Computed values

Formula	Symmetry	Functional	Remark	Result
KCu2H3Se2O10	C2/m	r2SCAN+U	-	absolute value of the nuclear quadrupole coupling constant of copper 109 MHz; highest nuclear quadrupole resonance frequency of copper 54.9 MHz; Vzz at the Se nucleus -4.39 ×10²¹ V/m²; ηQ(Se) 0.87
Ag3AsSe4	P-43m, No. 215	SevenNet-0 (machine-learned potential)	without LO-TO splitting	maximum zone-center phonon frequency (no LO-TO splitting) 219 cm-1